HSE06+SOC run on CdS/InP₀.₇₅As₀.₂₅ heterostructure, strained to Hg₀.₁₈₇₅Cd₀.₈₁₂₅S (110) (remark: this method failed a lab check: barrier for electrons) finished: electron barrier from the first layer into the second = 0.143 eV
HSE run on CaMg₆O₈Zn [#123], neutral Li interstitial (Liᵢ), 32-atom cell (remark: doubtful) finished: net spin moment of the cell = 0.500 μB, largest spin moment on one atom = 0.177 μB
r²SCAN run on GaNi₄Pt [#74] finished: site moments (Pt) = 0.34 μB
r²SCAN+rVV10 run on PtSb₂Sr [#63] finished: unscreened plasma energy of free electrons = 4.31 eV, least unscreened plasma energy over polarisations = 2.53 eV, lowest plasmon = 13.06 eV, sunlight absorbed by an opaque piece = 45 %, daylight through a 10 nm film = 36 %, width of hyperbolic range = 0.00 eV